Simulation summary

We ran r²SCAN+rVV10 with HSE06 band edges on a λ-LaBO3(101)/α-CdP2(010) heterostructure and found that its valence offset (film less substrate) is -3.36 eV and its conduction offset (film less substrate) is 1.26 eV.
When Pd6ZnAs2 (C2/m, monoclinic) is calculated with DFT-r2SCAN, the formation energy is -0.31 eV per atom.
When Sr2Hg(BO3)2 (C2/m, monoclinic) is calculated with DFT-HSE06, the theoretical band gap is 2.95 eV.
When Sr4CuMn2O9 (P1, triclinic) is calculated with r²SCAN+U, the hole mass (along a) is 7.7 m_e.
We ran DFT-PBEsol on In4AlAs5 (Cm) (+0.75% biaxial strain in the (100) plane) and found that its volume is 27.3 Å³ per atom.
When Mg4CdSnS6 (P2/m) is calculated with DFT-r2SCAN (remark: doubtful: it includes the strain energy of another functional's geometry), the formation energy is -1.28 eV per atom.
We ran DFT-r2SCAN on RbCoMnSe3 (P21/m) and found that its quadrupole coupling size (Co) is 36.0 MHz, its highest NQR line (Co) is 7.21 MHz, its field gradient Vzz (Mn) is -0.74 ×10²¹ V/m², its field gradient's asymmetry (Mn) is 0.84, its quadrupole coupling size (Mn) is 5.92 MHz and its highest NQR line (Mn) is 1.61 MHz.
We ran r²SCAN+U on Na3Mn(BO3)(PO4) (P21/m) and found that its mean Bader basin volume (Na) is 8.7 Å³, its mean Bader basin volume (Mn) is 8.3 Å³, its mean Bader basin volume (B) is 1.8 Å³, its mean Bader basin volume (P) is 2.8 Å³ and its mean Bader basin volume (O) is 16.4 Å³.
When LaY3Sb4 (Cmmm, orthorhombic) is calculated with r²SCAN+rVV10 (remark: metallic, and in good metals electrons carry most of the heat), the bulk over shear modulus is 1.64, the longitudinal sound speed is 4.37 km/s, the transverse sound speed is 2.53 km/s, the mean sound speed is 2.81 km/s, the Debye temperature is 267 K and the minimum lattice thermal conductivity is 0.53 W/(m K).
We ran DFT-r2SCAN on Sr2NbN3 (Cmc21, orthorhombic) and found that its field gradient Vzz (Sr) is 1.61 ×10²¹ V/m², its field gradient's asymmetry (Sr) is 0.94, its quadrupole coupling size (Sr) is 11.9 MHz, its highest NQR line (Sr) is 1.83 MHz, its field gradient Vzz (Nb) is 8.25 ×10²¹ V/m² and its field gradient's asymmetry (Nb) is 0.35.
We ran DFT-r2SCAN on Cu2Au6Zn (P42/mnm, tetragonal) and found that its interband ε2 (3 eV) is 8.1 and its interband ε2 (5 eV) is 4.9.
When LaRuIrGe2 (I-4m2, tetragonal) is calculated with DFT-r2SCAN, the field gradient Vzz (Ge) is 6.68 ×10²¹ V/m², the field gradient's asymmetry (Ge) is 0.35, the quadrupole coupling size (Ge) is 31.6 MHz and the highest NQR line (Ge) is 5.22 MHz.